Simulation summary

formula	symmetry	system	theory	remark	result
C5 Si3 Ta1 Ti1	No. 156	-	GAM	-	calculated bandgap energy 0.0 eV
YTlGeBr6	P312	neutral Tl interstitial, 27-atom cell, from the pure elements	LAK	doubtful: it includes the strain energy of another functional's geometry	formation energy 1.4 eV
Cl9 Fe2 Rb3	No. 164	-	r2SCAN+U+rVV10	-	⟨q$_{Bader}$⟩(Rb) 0.88 e; ⟨q$_{Bader}$⟩(Fe) 1.66 e; ⟨q$_{Bader}$⟩(Cl) -0.66 e
Cr4 Fe1 Mg1 O8	No. 8	-	r2SCAN+U	-	rms displacement of Cr along the a axis at 298 K 0.058 Å; rms displacement of Cr along the b axis at 298 K 0.058 Å; Cr c-axis RMS displacement at 298 K 0.058 Å; rms displacement of O along the a axis at 298 K 0.067 Å; rms displacement of O along the b axis at 298 K 0.069 Å; O c-axis RMS displacement at 298 K 0.068 Å
SrSmCuSe2S	Cmcm	-	r2SCAN	-	hole effective mass along the a axis 0.70 m₀; effective mass of holes in the b direction 1.3 m₀; c-axis hole effective mass 1.3 m₀
Ge1 In2 S4	No. 62	$\mathrm{N_{S}}$, 4c position, (x, y, z) = (0.09, 0.25, 0.45)	r2SCAN with HSE06 band edges	-	(+1/0) CTL above the VBM 0.36 eV; (+1/0) CTL below the CBM 0.94 eV; (0/−1) CTL above the VBM 0.40 eV; (0/−1) CTL below the CBM 0.90 eV
Ag3 Ba2 Mg1 Sn4	No. 115	-	r2SCAN	-	shear modulus 22.7 GPa; E 59.2 GPa; negative ratio of transverse to axial strain 0.31; mass per unit volume 6.67 g cm⁻³; K 51.0 GPa; universal elastic anisotropy (A$_{U}$) 0.38
S3 Ta1 Tl1	No. 62	$\mathrm{Cl_{S}}$, 4c position, (x, y, z) = (0.25, 0.25, 0.79)	r2SCAN with HSE06 band edges	-	(+1/0) CTL below the CBM 0.00 eV
stannite CuZn2InS4	I-42m	S vacancy	r2SCAN with HSE06 band edges	further charges may be stable	(+2/0) CTL above the VBM 0.53 eV; (+2/0) CTL below the CBM 1.51 eV
Au1 P1 Sr2	No. 11	-	G0W0 with spin-orbit coupling	-	calculated bandgap energy 1.4 eV
Ga3 Ru2	No. 139	-	PBEsol	without LO-TO splitting	highest phonon wavenumber at q = 0 (without LO–TO splitting) 239 1/cm
alpha-CaAlF$_{5}$	-	-	r2SCAN	-	K$_{0}$ 86 GPa
Sb4 V5 (310)	No. 87	top layer Sb, then V, Sb and V	r2SCAN	-	outward displacement of the outermost Sb atoms relative to the slab centre 0.00 Å
F6 Mg1 Rh1	No. 149	-	r2SCAN shifted to the HSE06 gap	-	calculated absorption threshold measured from the band-gap energy 0.05 eV; direct absorption onset at α = 10 μm⁻¹ 3.31 eV; direct optical absorption coefficient α at λ = 589 nm 0.00 per μm; ideal PCE at 0.5 μm absorber thickness (direct transitions only) 9.5 %
ordered AlP$_{0.75}$As$_{0.25}$	No. 121	uniaxial strain ∥ [001]: +2.4%	PBEsol	-	mean atomic volume 21 Å³/atom
thortveitite-type Sc$_{2}$Ge$_{2}$O$_{7}$	No. 12	valence-band holes	r2SCAN+SOC	The holes are so heavy that they may hop rather than move in bands, which the calculation assumes	thermopower at 300 K for a doping level of 1e+18 cm⁻³ 789 μV/K; thermopower at 300 K for a doping level of 1e+19 cm⁻³ 591 μV/K; thermopower at 300 K for a doping level of 1e+20 cm⁻³ 393 μV/K; thermopower at 300 K for a doping level of 1e+21 cm⁻³ 198 μV/K
antiperovskite Ti$_{3}$TlC	-	-	r2SCAN	-	shear modulus 81 GPa; E 208 GPa
B1 Co1 Rh2 Y1	No. 123	-	r2SCAN	-	real part of the relative permittivity at 633 nm 12; ε″(633 nm) 28
Al1 As1 Be4 Se4	No. 36	-	MPB, on r2SCAN with the gap of HSE06	-	smallest centre-to-centre separation of a waveguide pair at λ = 450 nm 481 nm
monoclinic ZrO$_{2}$	-	$\mathrm{Ca_{Zr}}$-$\mathrm{Al_{Zr}}$ pair	HSE06	-	binding energy E$_{b}$ (($\mathrm{Al_{Zr}}$–$\mathrm{Ca_{Zr}}$)$^{-3}$ from $\mathrm{Al_{Zr}}^{-1}$ + $\mathrm{Ca_{Zr}}^{-2}$, positive means attraction) 0.02 eV
Ag6 Au5 Sn1	No. 71	-	r2SCAN	-	interband imaginary permittivity ε″ at 0.5 eV 116; interband imaginary permittivity ε″ at 0.75 eV 48; interband imaginary permittivity ε″ at 1 eV 26; interband imaginary permittivity ε″ at 1.25 eV 19; interband imaginary permittivity ε″ at 1.5 eV 15; interband imaginary permittivity ε″ at 2 eV 7.8
Ca3 Co1 O6 Rh1	No. 2	-	r2SCAN+U	-	ΔE$_{hull}$ 20 meV per atom; mass per unit volume 4.81 g cm⁻³
Ni5 Pd1	No. 187	-	PET-OMat-S (machine-learned potential)	-	lowest optical-branch frequency at the BZ center (negative for an imaginary mode) 56.16 1/cm
Ra$_{2}$CmF$_{8}$	No. 12	-	r2SCAN	-	ΔE$_{hull}$ 1 meV per atom; cohesive energy E$_{c}$ 5.09 eV per atom; mass per unit volume 7.59 g cm⁻³; total magnetization 6 μB per formula unit; formation energy with SOC -3.857 eV per atom